Al4InP2Sb3 (Imm2), +1.5% uniaxial strain along [001] by HSE06 → cell volume per atom 26.6 Å³ per atom
AgCoF3 (R-3c, No. 167) by r²SCAN+U → electron effective mass in the ab plane 0.46 m0, electron mass parallel to the c-axis 0.52 m0
Ag3GaAl4 (Pmn21) by r2SCAN → ω_p 5.15 eV, Fermi velocity v_F (rms) 7.26 ×10⁵ m/s, resistivity–mean free path product (ρλ) 14.3 ×10⁻¹⁶ Ω m², smallest intraband plasma frequency 4.75 eV, ω_p,max 5.67 eV, ρλ product along the best axis 12.4 ×10⁻¹⁶ Ω m²
B2Ir3Pr (P6/mmm, No. 191) by r2SCAN → G-modulus 76.2 GPa, modulus of elasticity 206 GPa, Poisson's ratio σ 0.35, ρ_calc 14.8 g/cc, hydrostatic bulk modulus 207 GPa, A_U 15
BiFe2GaO6 (C2/c, No. 15) by r²SCAN+U → energy separation to the next valence band of the same spin 0.18 eV
Hf3N2Ta (201) surface (Cmcm, No. 63) by r2SCAN → E_surf 2.43 J m-2
CrPtRh4 (Pmmm, No. 47) by r2SCAN → Fermi-level density of states 1.16 per eV per atom
Lu2O3 (R-3c, No. 167), electron carriers by r²SCAN with spin–orbit coupling → 600 K Seebeck coefficient when doped to 1e+18 carriers per cubic centimeter -471 μV K⁻¹, 600 K Seebeck coefficient when doped to 1e+19 carriers per cubic centimeter -277 μV K⁻¹, 600 K Seebeck coefficient when doped to 1e+20 carriers per cubic centimeter -109 μV K⁻¹
AgCrO4 (P21/c) by r2SCAN → formation energy from the elements -1.18 eV atom⁻¹
Mg2ZnO3 (Immm), (130) surface by r2SCAN → E_surf 0.99 J m-2
Ca8Ga2Ge (C2/m, No. 12) by r2SCAN → distance between the nearest calcium and gallium atoms 3.03 angstrom, distance between the nearest calcium and germanium atoms 3.11 angstrom
Ca2FN (Fd-3m, No. 227), Li substituting for Ca by HSE06 (remark: further charges may be stable) → trap level E_t − E_v (0/−1) 0.65 eV, trap depth E_c − E_t (0/−1) 2.34 eV